Calculated properties

compound & symmetry & system & functional & remark & result \\
\hline
NZP-type CdZr4(PO4)6 & - & electrons in the conduction band & HSE06 + SOC & The electrons are so heavy that they may hop rather than move in bands, which the calculation assumes & Seebeck coefficient (1e+18 cm⁻³ doping, 300 K) -725 uV/K; Seebeck coefficient (1e+19 cm⁻³ doping, 300 K) -526 uV/K; Seebeck coefficient (1e+20 cm⁻³ doping, 300 K) -326 uV/K; Seebeck coefficient (1e+21 cm⁻³ doping, 300 K) -105 uV/K \\
Bi7O5F11 & C2, #5 & electrons in the conduction band & r2SCAN + SOC & - & Seebeck coefficient (1e+18 cm⁻³ doping, 300 K) -613 uV/K; Seebeck coefficient (1e+19 cm⁻³ doping, 300 K) -415 uV/K; Seebeck coefficient (1e+20 cm⁻³ doping, 300 K) -223 uV/K; Seebeck coefficient (1e+21 cm⁻³ doping, 300 K) -71 uV/K \\
Sr4Bi6O19 & I23, #197 & p-type transport & r2SCAN + SOC & The undoped crystal's own electrons and holes change the coefficient by 10 μV/K or more up to 10¹⁹ per cm³ at 600 K and up to 10²⁰ at 900 K, and the second set's often at heavier doping and lower temperature too. Those values, of which some even have their sign reversed, hang on the gap, and on giving electrons and holes the same relaxation time. r2SCAN usually makes a gap too narrow. HSE06 gives these bands a gap of 1.57 eV; The holes are so heavy that they may hop rather than move in bands, which the calculation assumes & Seebeck coefficient (1e+18 cm⁻³ doping, 300 K) 815 uV/K; Seebeck coefficient (1e+19 cm⁻³ doping, 300 K) 616 uV/K; Seebeck coefficient (1e+20 cm⁻³ doping, 300 K) 417 uV/K; Seebeck coefficient (1e+21 cm⁻³ doping, 300 K) 213 uV/K \\
lautite (CuAsS) & - & p-type transport & r2SCAN + SOC & The undoped crystal's own electrons and holes change the coefficient by 10 μV/K or more up to 10¹⁹ per cm³ at 300 K, up to 10²⁰ at 600 K and up to 10²⁰ at 900 K, and the second set's often at heavier doping and lower temperature too. Those values, of which some even have their sign reversed, hang on the overlap, and on giving electrons and holes the same relaxation time. r2SCAN can close a real gap. HSE06 gives these bands a gap of 0.57 eV & Seebeck coefficient (1e+18 cm⁻³ doping, 300 K) -46 uV/K; Seebeck coefficient (1e+19 cm⁻³ doping, 300 K) 26 uV/K; Seebeck coefficient (1e+20 cm⁻³ doping, 300 K) 82 uV/K; Seebeck coefficient (1e+21 cm⁻³ doping, 300 K) 40 uV/K \\
ZnSb2F8 & C2/m, #12 & p-type transport & r2SCAN + SOC & - & Seebeck coefficient (1e+18 cm⁻³ doping, 300 K) 722 uV/K; Seebeck coefficient (1e+19 cm⁻³ doping, 300 K) 524 uV/K; Seebeck coefficient (1e+20 cm⁻³ doping, 300 K) 327 uV/K; Seebeck coefficient (1e+21 cm⁻³ doping, 300 K) 138 uV/K \\
GaAl4P5 & Imm2, #44 & p-type transport & r2SCAN + SOC & - & Seebeck coefficient (1e+18 cm⁻³ doping, 300 K) 580 uV/K; Seebeck coefficient (1e+19 cm⁻³ doping, 300 K) 384 uV/K; Seebeck coefficient (1e+20 cm⁻³ doping, 300 K) 197 uV/K; Seebeck coefficient (1e+21 cm⁻³ doping, 300 K) 56 uV/K \\
Ba(OH)Br·2H2O & P4/nmm, #129 & electrons in the conduction band & r2SCAN + SOC & - & Seebeck coefficient (1e+18 cm⁻³ doping, 300 K) -479 uV/K; Seebeck coefficient (1e+19 cm⁻³ doping, 300 K) -284 uV/K; Seebeck coefficient (1e+20 cm⁻³ doping, 300 K) -104 uV/K; Seebeck coefficient (1e+21 cm⁻³ doping, 300 K) -21 uV/K \\
Rb2C6O4Br2·2H2O & P21/c, #14 & p-type transport & HSE06 + SOC & - & Seebeck coefficient (1e+18 cm⁻³ doping, 300 K) 739 uV/K; Seebeck coefficient (1e+19 cm⁻³ doping, 300 K) 541 uV/K; Seebeck coefficient (1e+20 cm⁻³ doping, 300 K) 342 uV/K; Seebeck coefficient (1e+21 cm⁻³ doping, 300 K) 140 uV/K \\
HfCoP & Pnma, #62 & p-type transport & r2SCAN + SOC & The undoped crystal's own electrons and holes change the coefficient by 10 μV/K or more up to 10²¹ per cm³ at 300 K, up to 10²¹ at 600 K and up to 10²¹ at 900 K, and the second set's often at heavier doping and lower temperature too. Those values, of which some even have their sign reversed, hang on the overlap, and on giving electrons and holes the same relaxation time. r2SCAN can close a real gap. HSE06 gives these bands no gap & Seebeck coefficient (1e+18 cm⁻³ doping, 300 K) -27 uV/K; Seebeck coefficient (1e+19 cm⁻³ doping, 300 K) -25 uV/K; Seebeck coefficient (1e+20 cm⁻³ doping, 300 K) -10 uV/K; Seebeck coefficient (1e+21 cm⁻³ doping, 300 K) 69 uV/K \\
AlVO4 & P-1 & electrons & HSE06 + SOC & The electrons are so heavy that they may hop rather than move in bands, which the calculation assumes & Seebeck coefficient (1e+18 cm⁻³ doping, 300 K) -799 uV/K; Seebeck coefficient (1e+19 cm⁻³ doping, 300 K) -601 uV/K; Seebeck coefficient (1e+20 cm⁻³ doping, 300 K) -402 uV/K; Seebeck coefficient (1e+21 cm⁻³ doping, 300 K) -206 uV/K \\
Al2Se2S & Imm2, #44 & electrons in the conduction band & r2SCAN + SOC & - & Seebeck coefficient (1e+18 cm⁻³ doping, 300 K) -399 uV/K; Seebeck coefficient (1e+19 cm⁻³ doping, 300 K) -215 uV/K; Seebeck coefficient (1e+20 cm⁻³ doping, 300 K) -100 uV/K; Seebeck coefficient (1e+21 cm⁻³ doping, 300 K) -32 uV/K \\
Na2CdSnS4 & I-4, #82 & electrons in the conduction band & r2SCAN + SOC & - & Seebeck coefficient (1e+18 cm⁻³ doping, 300 K) -352 uV/K; Seebeck coefficient (1e+19 cm⁻³ doping, 300 K) -168 uV/K; Seebeck coefficient (1e+20 cm⁻³ doping, 300 K) -49 uV/K \\
SrP2O6 & P21/c, #14 & electrons in the conduction band & HSE06 + SOC & - & Seebeck coefficient (1e+18 cm⁻³ doping, 300 K) -405 uV/K; Seebeck coefficient (1e+19 cm⁻³ doping, 300 K) -214 uV/K; Seebeck coefficient (1e+20 cm⁻³ doping, 300 K) -68 uV/K \\
LaYCu2O4 & P-3m1, #164 & electrons in the conduction band & r2SCAN + SOC & - & Seebeck coefficient (1e+18 cm⁻³ doping, 300 K) -602 uV/K; Seebeck coefficient (1e+19 cm⁻³ doping, 300 K) -404 uV/K; Seebeck coefficient (1e+20 cm⁻³ doping, 300 K) -214 uV/K; Seebeck coefficient (1e+21 cm⁻³ doping, 300 K) -69 uV/K \\
Y6TeO12 & R-3 & electrons & HSE06 + SOC & - & Seebeck coefficient (1e+18 cm⁻³ doping, 300 K) -464 uV/K; Seebeck coefficient (1e+19 cm⁻³ doping, 300 K) -270 uV/K; Seebeck coefficient (1e+20 cm⁻³ doping, 300 K) -106 uV/K; Seebeck coefficient (1e+21 cm⁻³ doping, 300 K) -28 uV/K \\
RbAuF6 & R-3 & electrons & HSE06 + SOC & The electrons are so heavy that they may hop rather than move in bands, which the calculation assumes & Seebeck coefficient (1e+18 cm⁻³ doping, 300 K) -838 uV/K; Seebeck coefficient (1e+19 cm⁻³ doping, 300 K) -639 uV/K; Seebeck coefficient (1e+20 cm⁻³ doping, 300 K) -441 uV/K; Seebeck coefficient (1e+21 cm⁻³ doping, 300 K) -243 uV/K \\
Ba4SrTe5 & R-3m & electrons & HSE06 + SOC & - & Seebeck coefficient (1e+18 cm⁻³ doping, 300 K) -484 uV/K; Seebeck coefficient (1e+19 cm⁻³ doping, 300 K) -288 uV/K; Seebeck coefficient (1e+20 cm⁻³ doping, 300 K) -115 uV/K; Seebeck coefficient (1e+21 cm⁻³ doping, 300 K) -31 uV/K \\
double perovskite NaBa2IO6 & - & electrons in the conduction band & r2SCAN + SOC & - & Seebeck coefficient (1e+18 cm⁻³ doping, 300 K) -409 uV/K; Seebeck coefficient (1e+19 cm⁻³ doping, 300 K) -218 uV/K; Seebeck coefficient (1e+20 cm⁻³ doping, 300 K) -72 uV/K \\
ZrAl3-type Pd3Tl & - & electrons in the conduction band & r2SCAN + SOC & The undoped crystal's own electrons and holes change the coefficient by 10 μV/K or more up to 10²¹ per cm³ at 300 K, up to 10²¹ at 600 K and up to 10²¹ at 900 K, and the second set's often at heavier doping and lower temperature too. Those values, of which some even have their sign reversed, hang on the overlap, and on giving electrons and holes the same relaxation time & Seebeck coefficient (1e+18 cm⁻³ doping, 300 K) 6 uV/K; Seebeck coefficient (1e+19 cm⁻³ doping, 300 K) 6 uV/K; Seebeck coefficient (1e+20 cm⁻³ doping, 300 K) 6 uV/K; Seebeck coefficient (1e+21 cm⁻³ doping, 300 K) 1 uV/K \\
Ca3AsCl3 & Pm-3m, #221 & p-type transport & HSE06 + SOC & - & Seebeck coefficient (1e+18 cm⁻³ doping, 300 K) 462 uV/K; Seebeck coefficient (1e+19 cm⁻³ doping, 300 K) 268 uV/K; Seebeck coefficient (1e+20 cm⁻³ doping, 300 K) 105 uV/K; Seebeck coefficient (1e+21 cm⁻³ doping, 300 K) 39 uV/K \\
InSnF3 & Cm, #8 & p-type transport & r2SCAN + SOC & - & Seebeck coefficient (1e+18 cm⁻³ doping, 300 K) 479 uV/K; Seebeck coefficient (1e+19 cm⁻³ doping, 300 K) 284 uV/K; Seebeck coefficient (1e+20 cm⁻³ doping, 300 K) 113 uV/K; Seebeck coefficient (1e+21 cm⁻³ doping, 300 K) 30 uV/K \\
Sc2GeTe4 & C2/m & holes & HSE06 + SOC & - & Seebeck coefficient (1e+18 cm⁻³ doping, 300 K) 445 uV/K; Seebeck coefficient (1e+19 cm⁻³ doping, 300 K) 255 uV/K; Seebeck coefficient (1e+20 cm⁻³ doping, 300 K) 106 uV/K; Seebeck coefficient (1e+21 cm⁻³ doping, 300 K) 40 uV/K \\
AlZrSbO6 & P42nm & electrons & HSE06 + SOC & - & Seebeck coefficient (1e+18 cm⁻³ doping, 300 K) -496 uV/K; Seebeck coefficient (1e+19 cm⁻³ doping, 300 K) -300 uV/K; Seebeck coefficient (1e+20 cm⁻³ doping, 300 K) -128 uV/K; Seebeck coefficient (1e+21 cm⁻³ doping, 300 K) -42 uV/K \\
monoclinic SiP2O7 & P21/c, #14 & p-type transport & HSE06 + SOC & The holes are so heavy that they may hop rather than move in bands, which the calculation assumes & Seebeck coefficient (1e+18 cm⁻³ doping, 300 K) 742 uV/K; Seebeck coefficient (1e+19 cm⁻³ doping, 300 K) 544 uV/K; Seebeck coefficient (1e+20 cm⁻³ doping, 300 K) 345 uV/K; Seebeck coefficient (1e+21 cm⁻³ doping, 300 K) 140 uV/K \\